1. Ni₅Rh₂Zn [Fmmm]: DFT (r2SCAN) (remark: metallic, and in good metals electrons carry most of the heat) bulk/shear modulus ratio 2.23, longitudinal elastic wave velocity (v_l) 5.81 km s⁻¹, transverse sound velocity 3.07 km s⁻¹, mean sound velocity v_m 3.44 km s⁻¹, Debye temperature θ_D 450 K, minimum lattice thermal conductivity 1.3 W/mK
2. MnScInSe₃ [Cmcm]: r2SCAN+rVV10 bulk/shear modulus ratio 1.71, longitudinal elastic wave velocity (v_l) 3.33 km s⁻¹, transverse sound velocity 1.91 km s⁻¹, mean sound velocity v_m 2.12 km s⁻¹, Debye temperature θ_D 218 K, minimum lattice thermal conductivity 0.48 W/mK
3. WMo₂ [Fmmm]: DFT (r2SCAN) (remark: metallic, and in good metals electrons carry most of the heat) bulk/shear modulus ratio 2.07, longitudinal elastic wave velocity (v_l) 5.98 km s⁻¹, transverse sound velocity 3.24 km s⁻¹, mean sound velocity v_m 3.62 km s⁻¹, Debye temperature θ_D 430 K, minimum lattice thermal conductivity 1.1 W/mK
4. Ag2MnGaS4 [I-4]: DFT (r2SCAN) (remark: metallic, and in good metals electrons carry most of the heat) bulk/shear modulus ratio 4.74, longitudinal elastic wave velocity (v_l) 4.32 km s⁻¹, transverse sound velocity 1.75 km s⁻¹, mean sound velocity v_m 1.98 km s⁻¹, Debye temperature θ_D 212 K, minimum lattice thermal conductivity 0.56 W/mK
5. Zn₃(BO₃)₂ [P1̄]: DFT (r2SCAN) bulk/shear modulus ratio 2.59, longitudinal elastic wave velocity (v_l) 5.52 km s⁻¹, transverse sound velocity 2.78 km s⁻¹, mean sound velocity v_m 3.12 km s⁻¹, Debye temperature θ_D 414 K, minimum lattice thermal conductivity 1.2 W/mK
6. Ca₂Pd₃As₂ [C2/m]: DFT (r2SCAN) (remark: metallic, and in good metals electrons carry most of the heat) bulk/shear modulus ratio 2.77, longitudinal elastic wave velocity (v_l) 4.23 km s⁻¹, transverse sound velocity 2.09 km s⁻¹, mean sound velocity v_m 2.34 km s⁻¹, Debye temperature θ_D 261 K, minimum lattice thermal conductivity 0.65 W/mK
7. ZrCoPtIn [F-43m]: DFT (r2SCAN) (remark: metallic, and in good metals electrons carry most of the heat) bulk/shear modulus ratio 2.54, longitudinal elastic wave velocity (v_l) 4.68 km s⁻¹, transverse sound velocity 2.37 km s⁻¹, mean sound velocity v_m 2.66 km s⁻¹, Debye temperature θ_D 308 K, minimum lattice thermal conductivity 0.79 W/mK
8. CoPdSe₄ [P2/m]: r2SCAN+rVV10 (remark: metallic, and in good metals electrons carry most of the heat) bulk/shear modulus ratio 2.38, longitudinal elastic wave velocity (v_l) 3.85 km s⁻¹, transverse sound velocity 2.00 km s⁻¹, mean sound velocity v_m 2.24 km s⁻¹, Debye temperature θ_D 251 K, minimum lattice thermal conductivity 0.62 W/mK
9. Y₅SnSi₂ [I4/mcm]: DFT (r2SCAN) (remark: metallic, and in good metals electrons carry most of the heat) bulk/shear modulus ratio 1.57, longitudinal elastic wave velocity (v_l) 4.93 km s⁻¹, transverse sound velocity 2.90 km s⁻¹, mean sound velocity v_m 3.21 km s⁻¹, Debye temperature θ_D 323 K, minimum lattice thermal conductivity 0.68 W/mK
10. Sr2InAlO5 [Cmc21]: DFT (r2SCAN) bulk/shear modulus ratio 1.85, longitudinal elastic wave velocity (v_l) 5.15 km s⁻¹, transverse sound velocity 2.89 km s⁻¹, mean sound velocity v_m 3.21 km s⁻¹, Debye temperature θ_D 399 K, minimum lattice thermal conductivity 1.1 W/mK
11. InPSe₂S₂ [P1]: r2SCAN+rVV10 bulk/shear modulus ratio 1.86, longitudinal elastic wave velocity (v_l) 3.30 km s⁻¹, transverse sound velocity 1.85 km s⁻¹, mean sound velocity v_m 2.06 km s⁻¹, Debye temperature θ_D 207 K, minimum lattice thermal conductivity 0.44 W/mK
12. MnSn₅Se₆ [C2/m]: r2SCAN+rVV10 bulk/shear modulus ratio 1.91, longitudinal elastic wave velocity (v_l) 3.83 km s⁻¹, transverse sound velocity 2.13 km s⁻¹, mean sound velocity v_m 2.37 km s⁻¹, Debye temperature θ_D 238 K, minimum lattice thermal conductivity 0.51 W/mK
13. Zr₃PtN [Cmcm]: DFT (r2SCAN) (remark: metallic, and in good metals electrons carry most of the heat) bulk/shear modulus ratio 2.09, longitudinal elastic wave velocity (v_l) 5.59 km s⁻¹, transverse sound velocity 3.02 km s⁻¹, mean sound velocity v_m 3.37 km s⁻¹, Debye temperature θ_D 390 K, minimum lattice thermal conductivity 0.97 W/mK
14. Sc6Rh5Au [Cmmm]: DFT (r2SCAN) (remark: metallic, and in good metals electrons carry most of the heat) bulk/shear modulus ratio 3.59, longitudinal elastic wave velocity (v_l) 4.96 km s⁻¹, transverse sound velocity 2.23 km s⁻¹, mean sound velocity v_m 2.52 km s⁻¹, Debye temperature θ_D 292 K, minimum lattice thermal conductivity 0.79 W/mK
15. C9H8AgN5O3S2 [P21]: r2SCAN+rVV10 bulk/shear modulus ratio 3.02, longitudinal elastic wave velocity (v_l) 3.26 km s⁻¹, transverse sound velocity 1.56 km s⁻¹, mean sound velocity v_m 1.76 km s⁻¹, Debye temperature θ_D 238 K, minimum lattice thermal conductivity 0.73 W/mK
16. Ti₅CoSb₂ [I4/mcm]: DFT (r2SCAN) (remark: metallic, and in good metals electrons carry most of the heat) bulk/shear modulus ratio 2.06, longitudinal elastic wave velocity (v_l) 5.47 km s⁻¹, transverse sound velocity 2.97 km s⁻¹, mean sound velocity v_m 3.31 km s⁻¹, Debye temperature θ_D 381 K, minimum lattice thermal conductivity 0.95 W/mK
17. ScGaTe₂ [R3̄m]: r2SCAN+rVV10 (remark: metallic, and in good metals electrons carry most of the heat) bulk/shear modulus ratio 1.28, longitudinal elastic wave velocity (v_l) 3.75 km s⁻¹, transverse sound velocity 2.32 km s⁻¹, mean sound velocity v_m 2.56 km s⁻¹, Debye temperature θ_D 252 K, minimum lattice thermal conductivity 0.51 W/mK
18. PdSiSe3 [C2/m]: r2SCAN+rVV10 bulk/shear modulus ratio 2.05, longitudinal elastic wave velocity (v_l) 2.87 km s⁻¹, transverse sound velocity 1.56 km s⁻¹, mean sound velocity v_m 1.74 km s⁻¹, Debye temperature θ_D 180 K, minimum lattice thermal conductivity 0.40 W/mK
19. MgVSi2O6 [C2/c]: r2SCAN+U bulk/shear modulus ratio 1.94, longitudinal elastic wave velocity (v_l) 7.84 km s⁻¹, transverse sound velocity 4.33 km s⁻¹, mean sound velocity v_m 4.83 km s⁻¹, Debye temperature θ_D 645 K, minimum lattice thermal conductivity 1.8 W/mK
20. ZnBeSe₂ [R3m]: DFT (r2SCAN) bulk/shear modulus ratio 1.81, longitudinal elastic wave velocity (v_l) 5.05 km s⁻¹, transverse sound velocity 2.85 km s⁻¹, mean sound velocity v_m 3.17 km s⁻¹, Debye temperature θ_D 347 K, minimum lattice thermal conductivity 0.81 W/mK
21. AgCrSnSe₃ [Cmcm]: DFT (r2SCAN) bulk/shear modulus ratio 2.21, longitudinal elastic wave velocity (v_l) 3.47 km s⁻¹, transverse sound velocity 1.84 km s⁻¹, mean sound velocity v_m 2.06 km s⁻¹, Debye temperature θ_D 214 K, minimum lattice thermal conductivity 0.48 W/mK
22. Hg2CdTe2Se [Cmc21]: r2SCAN+rVV10 bulk/shear modulus ratio 3.55, longitudinal elastic wave velocity (v_l) 2.95 km s⁻¹, transverse sound velocity 1.34 km s⁻¹, mean sound velocity v_m 1.51 km s⁻¹, Debye temperature θ_D 140 K, minimum lattice thermal conductivity 0.31 W/mK
23. MoNiPdPt [P4mm]: DFT (r2SCAN) (remark: metallic, and in good metals electrons carry most of the heat) bulk/shear modulus ratio 2.55, longitudinal elastic wave velocity (v_l) 5.16 km s⁻¹, transverse sound velocity 2.62 km s⁻¹, mean sound velocity v_m 2.93 km s⁻¹, Debye temperature θ_D 362 K, minimum lattice thermal conductivity 1.0 W/mK
24. MnCoRhSi [F4̄3m]: DFT (r2SCAN) (remark: metallic, and in good metals electrons carry most of the heat) bulk/shear modulus ratio 2.31, longitudinal elastic wave velocity (v_l) 6.48 km s⁻¹, transverse sound velocity 3.40 km s⁻¹, mean sound velocity v_m 3.80 km s⁻¹, Debye temperature θ_D 492 K, minimum lattice thermal conductivity 1.4 W/mK